Within r2SCAN+rVV10 shifted to the HSE06 gap, Ag2Bi2US6 [C2/m] is found to have a computed E_onset − Eg of 0.11 eV, a direct-transition absorption onset at α = 10 × 10⁴ cm⁻¹ of 2.56 eV, an α_dir(589 nm) of 0.13 per μm and an ideal PCE at 0.5 μm absorber thickness (direct transitions only) of 19.7 %.
Within r2SCAN+rVV10 shifted to the HSE06 gap, Ba2NpSe4 [Pbam] is found to have a computed E_onset − Eg of 0.21 eV, a direct-transition absorption onset at α = 10 × 10⁴ cm⁻¹ of 3.03 eV, an α_dir(589 nm) of 0.12 per μm and an ideal PCE at 0.5 μm absorber thickness (direct transitions only) of 16.1 %.
Within r2SCAN+rVV10 shifted to the HSE06 gap, NaCuI2Br6 [P-1] is found to have a computed E_onset − Eg of 0.09 eV, a direct-transition absorption onset at α = 10 × 10⁴ cm⁻¹ of 0.82 eV, an α_dir(589 nm) of 16 per μm and an ideal PCE at 0.5 μm absorber thickness (direct transitions only) of 13.1 %.
Within r2SCAN+rVV10 shifted to the HSE06 gap, AgBSe2 [P-1] is found to have a computed E_onset − Eg of 0.20 eV, a direct-transition absorption onset at α = 10 × 10⁴ cm⁻¹ of 2.61 eV, an α_dir(589 nm) of 0.00 per μm and an ideal PCE at 0.5 μm absorber thickness (direct transitions only) of 10.8 %.
Within r2SCAN+rVV10 shifted to the HSE06 gap, C26H28N4O10 [P-1] is found to have a computed E_onset − Eg of 0.00 eV, a direct-transition absorption onset at α = 10 × 10⁴ cm⁻¹ of 2.61 eV, an α_dir(589 nm) of 0.00 per μm and an ideal PCE at 0.5 μm absorber thickness (direct transitions only) of 10.6 %.
Within r2SCAN+U shifted to the HSE06 gap, CaNiMnO(PO4)2 [Pnma] is found to have a computed E_onset − Eg of 0.77 eV, a direct-transition absorption onset at α = 10 × 10⁴ cm⁻¹ of 4.21 eV, an α_dir(589 nm) of 0.00 per μm and an ideal PCE at 0.5 μm absorber thickness (direct transitions only) of 6.7 %.
LiIn5Cl6 [C2/m] was studied in r2SCAN+rVV10 shifted to the HSE06 gap, where its computed E_onset − Eg equals 0.89 eV, its direct-transition absorption onset at α = 10 × 10⁴ cm⁻¹ equals 2.16 eV and its ideal PCE at 0.5 μm absorber thickness (direct transitions only) equals 13.2 %.
Within r2SCAN+U shifted to the HSE06 gap, Mn5Fe(PO4)6 [P1] is found to have a computed E_onset − Eg of 0.13 eV, a direct-transition absorption onset at α = 10 × 10⁴ cm⁻¹ of 2.55 eV, an α_dir(589 nm) of 0.58 per μm and an ideal PCE at 0.5 μm absorber thickness (direct transitions only) of 18.4 %.
Ag2BeSiSe4 [I-4] was studied in r2SCAN shifted to the HSE06 gap, where its computed E_onset − Eg equals 0.21 eV, its direct-transition absorption onset at α = 10 × 10⁴ cm⁻¹ equals 3.41 eV, its α_dir(589 nm) equals 0.00 per μm and its ideal PCE at 0.5 μm absorber thickness (direct transitions only) equals 10.2 %.
Within r2SCAN+rVV10 shifted to the HSE06 gap, BiCO3 [R-3m] is found to have a computed E_onset − Eg of 0.21 eV, a direct-transition absorption onset at α = 10 × 10⁴ cm⁻¹ of 3.05 eV, an α_dir(589 nm) of 0.00 per μm and an ideal PCE at 0.5 μm absorber thickness (direct transitions only) of 8.8 %.
Within r2SCAN shifted to the HSE06 gap, La3NbO4Se2F2 [Pnma] is found to have a computed E_onset − Eg of 0.55 eV, a direct-transition absorption onset at α = 10 × 10⁴ cm⁻¹ of 3.73 eV, an α_dir(589 nm) of 0.00 per μm and an ideal PCE at 0.5 μm absorber thickness (direct transitions only) of 3.3 %.
MoTeS [P63mc] was studied in r2SCAN+rVV10 shifted to the HSE06 gap, where its computed E_onset − Eg equals 0.85 eV, its direct-transition absorption onset at α = 10 × 10⁴ cm⁻¹ equals 1.89 eV, its α_dir(589 nm) equals 25 per μm and its ideal PCE at 0.5 μm absorber thickness (direct transitions only) equals 11.4 %.
K2Co3Se4 [Fmmm] was studied in r2SCAN shifted to the HSE06 gap, where its computed E_onset − Eg equals 0.37 eV, its direct-transition absorption onset at α = 10 × 10⁴ cm⁻¹ equals 2.63 eV, its α_dir(589 nm) equals 0.00 per μm and its ideal PCE at 0.5 μm absorber thickness (direct transitions only) equals 14.3 %.
Within r2SCAN shifted to the HSE06 gap, Y3PS6 [Cmc21] is found to have a computed E_onset − Eg of 0.21 eV, a direct-transition absorption onset at α = 10 × 10⁴ cm⁻¹ of 3.11 eV, an α_dir(589 nm) of 0.00 per μm and an ideal PCE at 0.5 μm absorber thickness (direct transitions only) of 8.9 %.
Within r2SCAN shifted to the HSE06 gap, CoPS [Pca21] is found to have a computed E_onset − Eg of 0.43 eV, a direct-transition absorption onset at α = 10 × 10⁴ cm⁻¹ of 2.66 eV, an α_dir(589 nm) of 0.00 per μm and an ideal PCE at 0.5 μm absorber thickness (direct transitions only) of 9.1 %.
ZnSc2S4 [Pnma] was studied in r2SCAN shifted to the HSE06 gap, where its computed E_onset − Eg equals 0.39 eV, its direct-transition absorption onset at α = 10 × 10⁴ cm⁻¹ equals 3.35 eV, its α_dir(589 nm) equals 0.00 per μm and its ideal PCE at 0.5 μm absorber thickness (direct transitions only) equals 4.5 %.
Within r2SCAN shifted to the HSE06 gap with spin–orbit coupling, K2LiBi [Cmcm] is found to have a computed E_onset − Eg of 0.16 eV, a direct-transition absorption onset at α = 10 × 10⁴ cm⁻¹ of 1.74 eV, an α_dir(589 nm) of 32 per μm and an ideal PCE at 0.5 μm absorber thickness (direct transitions only) of 17.1 %.
RhTeAt [C2/m] was studied in r2SCAN+rVV10 shifted to the HSE06 gap, where its computed E_onset − Eg equals 0.37 eV, its direct-transition absorption onset at α = 10 × 10⁴ cm⁻¹ equals 1.30 eV, its α_dir(589 nm) equals 49 per μm and its ideal PCE at 0.5 μm absorber thickness (direct transitions only) equals 10.3 %.
Ag2SnSiTe4 [Fmm2] was studied in r2SCAN+rVV10 shifted to the HSE06 gap, where its computed E_onset − Eg equals 0.70 eV, its direct-transition absorption onset at α = 10 × 10⁴ cm⁻¹ equals 1.53 eV, its α_dir(589 nm) equals 25 per μm and its ideal PCE at 0.5 μm absorber thickness (direct transitions only) equals 13.6 %.
RbVP2S7 [C2] was studied in r2SCAN+rVV10 shifted to the HSE06 gap, where its computed E_onset − Eg equals 0.05 eV, its direct-transition absorption onset at α = 10 × 10⁴ cm⁻¹ equals 3.54 eV, its α_dir(589 nm) equals 0.00 per μm and its ideal PCE at 0.5 μm absorber thickness (direct transitions only) equals 7.1 %.
K5AuPoO2 [P4/mmm] was studied in r2SCAN+rVV10 shifted to the HSE06 gap, where its computed E_onset − Eg equals 0.65 eV, its direct-transition absorption onset at α = 10 × 10⁴ cm⁻¹ equals 3.76 eV, its α_dir(589 nm) equals 0.00 per μm and its ideal PCE at 0.5 μm absorber thickness (direct transitions only) equals 4.3 %.
RbNaZn2P2 [P-3m1] was studied in r2SCAN shifted to the HSE06 gap, where its computed E_onset − Eg equals 0.07 eV, its direct-transition absorption onset at α = 10 × 10⁴ cm⁻¹ equals 2.59 eV, its α_dir(589 nm) equals 2.3 per μm and its ideal PCE at 0.5 μm absorber thickness (direct transitions only) equals 26.1 %.
Na5EuTaP4 [Cc] was studied in r2SCAN shifted to the HSE06 gap, where its computed E_onset − Eg equals 0.16 eV, its direct-transition absorption onset at α = 10 × 10⁴ cm⁻¹ equals 3.25 eV, its α_dir(589 nm) equals 3.9 per μm and its ideal PCE at 0.5 μm absorber thickness (direct transitions only) equals 27.0 %.
Cs2PdICl3 [Amm2] was studied in r2SCAN+rVV10 shifted to the HSE06 gap, where its computed E_onset − Eg equals 0.62 eV, its direct-transition absorption onset at α = 10 × 10⁴ cm⁻¹ equals 3.45 eV, its α_dir(589 nm) equals 0.00 per μm and its ideal PCE at 0.5 μm absorber thickness (direct transitions only) equals 3.0 %.
Within r2SCAN shifted to the HSE06 gap, Y2BiIrO8 [Cmmm] is found to have a computed E_onset − Eg of 0.04 eV, a direct-transition absorption onset at α = 10 × 10⁴ cm⁻¹ of 2.41 eV, an α_dir(589 nm) of 0.00 per μm and an ideal PCE at 0.5 μm absorber thickness (direct transitions only) of 15.9 %.
Within r2SCAN shifted to the HSE06 gap, PbPuO4 [Pbcm] is found to have a computed E_onset − Eg of 0.20 eV, a direct-transition absorption onset at α = 10 × 10⁴ cm⁻¹ of 2.23 eV, an α_dir(589 nm) of 2.5 per μm and an ideal PCE at 0.5 μm absorber thickness (direct transitions only) of 18.9 %.
Within r2SCAN shifted to the HSE06 gap with spin–orbit coupling, BaCaBiI [R-3m] is found to have a computed E_onset − Eg of 0.22 eV, a direct-transition absorption onset at α = 10 × 10⁴ cm⁻¹ of 2.43 eV, an α_dir(589 nm) of 0.97 per μm and an ideal PCE at 0.5 μm absorber thickness (direct transitions only) of 18.4 %.
Within r2SCAN+rVV10 shifted to the HSE06 gap, Tl9GdTe6 [I4/m] is found to have a computed E_onset − Eg of 0.68 eV, a direct-transition absorption onset at α = 10 × 10⁴ cm⁻¹ of 1.66 eV, an α_dir(589 nm) of 41 per μm and an ideal PCE at 0.5 μm absorber thickness (direct transitions only) of 13.7 %.
Tl2MnGeTe4 [I-42m] was studied in r2SCAN+rVV10 shifted to the HSE06 gap, where its computed E_onset − Eg equals 0.43 eV, its direct-transition absorption onset at α = 10 × 10⁴ cm⁻¹ equals 1.63 eV, its α_dir(589 nm) equals 20 per μm and its ideal PCE at 0.5 μm absorber thickness (direct transitions only) equals 18.0 %.
K2SrThTe4 [P2/m] was studied in r2SCAN+rVV10 shifted to the HSE06 gap, where its computed E_onset − Eg equals 0.75 eV, its direct-transition absorption onset at α = 10 × 10⁴ cm⁻¹ equals 2.92 eV, its α_dir(589 nm) equals 0.016 per μm and its ideal PCE at 0.5 μm absorber thickness (direct transitions only) equals 8.3 %.
Cs3Ce2ScS6 [C2/m] was studied in r2SCAN+rVV10 shifted to the HSE06 gap, where its computed E_onset − Eg equals 0.09 eV, its direct-transition absorption onset at α = 10 × 10⁴ cm⁻¹ equals 5.13 eV, its α_dir(589 nm) equals 0.00 per μm and its ideal PCE at 0.5 μm absorber thickness (direct transitions only) equals 6.4 %.
RbAuZrS3 [P21/m] was studied in r2SCAN+rVV10 shifted to the HSE06 gap, where its computed E_onset − Eg equals 0.04 eV, its direct-transition absorption onset at α = 10 × 10⁴ cm⁻¹ equals 0.72 eV, its α_dir(589 nm) equals 14 per μm and its ideal PCE at 0.5 μm absorber thickness (direct transitions only) equals 16.0 %.